Simulation summary

FeSi-type ruthenium monosilicide, biaxial ε∥ = +0.75%, (001) plane | DFT (PBEsol) | energy relative to the unstrained cell: 1.377 meV/atom | mean in-plane stress, positive in tension: 2.299 GPa
tetragonal MgAu3 [#139], under uniaxial strain of -1% in the [001] direction | MACE-MPA-0 (machine-learned potential) | energy relative to the unstrained cell: 0.299 meV/atom | uniaxial stress, positive in tension: -0.519 GPa
tetragonal CdGa2O4 (cadmium gallate) [#111], biaxial ε∥ = +2.4%, (001) plane | DFT (PBEsol) | energy relative to the unstrained cell: 6.753 meV/atom | mean in-plane stress, positive in tension: 3.131 GPa
beta-gallium nitride, biaxial ε∥ = -2.4%, (001) plane | GFN1-xTB (tight binding) | energy relative to the unstrained cell: 7.142 meV/atom | mean in-plane stress, positive in tension: -3.754 GPa
monoclinic AuAsO2 [#11], biaxial ε∥ = +1.6%, (001) plane | SevenNet-l3i5 (machine-learned potential) (remark: doubtful: it relaxed to a cell whose proportions differ from the given one's by over 8%) | energy relative to the unstrained cell: 1.535 meV/atom | mean in-plane stress, positive in tension: 0.906 GPa
O1-nickel dioxide, applied [1-100]–[0001] shear of +2.4% | MACE-MPA-0+D3(BJ) (machine-learned potential) (remark: doubtful: it relaxed to a cell whose proportions differ from the given one's by over 8%) | energy relative to the unstrained cell: 1.056 meV/atom | shear stress: 1.190 GPa
trigonal TlCdCsCl6 [#149], ε_biax = +1.5% in the (0001) plane, all other strains zero | r2SCAN meta-GGA | energy relative to the unstrained cell: 2.132 meV/atom | mean in-plane stress, positive in tension: 0.639 GPa
tetragonal Pb3O4 (red lead) [#135], biaxial ε∥ = +1%, (100) plane | DFT (PBEsol) | energy relative to the unstrained cell: 0.375 meV/atom | mean in-plane stress, positive in tension: 0.415 GPa